Simulation summary

Q: What does r²SCAN+rVV10 give for AgBiCl₄ [No. 88]?
A: The density is 5.06 g/cm³ and the cohesive energy is 2.84 eV/atom.

Q: What does DFT-r2SCAN give for Cu₃S₂ [No. 194]?
A: The least plasma energy over polarisations is 2.26 eV, the share of sunlight that a flat surface absorbs is 57 %, the transmittance of daylight through a film 200 nm thick is 7 %, the reflectance at 633 nm is 13 %, the plasmonic quality −ε1/ε2 at 633 nm is 0.00 and the contrast of the reflectance between polarisations at 633 nm is 9 points.

Task: estimate the HSE06+D3(BJ) result for SnPb3O8 [Immm].
Answer: theoretical band gap 0.39 eV

Q: What does DFT-r2SCAN give for HfB2O5 [Pnnm]?
A: The density is 4.81 g/cm³, the energy above competing phases is 154 meV/atom and the cohesive energy is 7.00 eV/atom.